First-principles data

| Formula | Space group | System | Theory | Remark | Calculated Eg [eV] |
|---|---|---|---|---|---|
| C₁₈H₁₄O₂Se₂ | P1̄, No. 2 | +1.5% biaxial strain in the (010) plane | DD-r2SCANH | doubtful: the k-mesh, or the interpolation on it, may be too coarse | 1.37 |
| FeSbTe | P2₁/c, No. 14 | no spin | DFT (r2SCAN) | - | 0.45 |
| RhSnSbO6 | P42nm | - | DD-r2SCANH with spin-orbit coupling | - | 3.18 |
| Tl2CrF6 | P-3m1 | - | hybrid DFT (HSE06) | - | 2.39 |
| C8H12O2 | P21 | - | hybrid DFT (HSE06) | - | 4.66 |
| HfGeS | P4/nmm | - | DFT-PBEsol | - | 0.00 |
| In₄AlN₂As₃ | R3m, No. 160 | - | WC | - | 0.00 |
| Cu₂CdSnSe₃Te | Cm, No. 8 | -0.5% biaxial strain in the (010) plane | r2SCAN0 | - | 1.42 |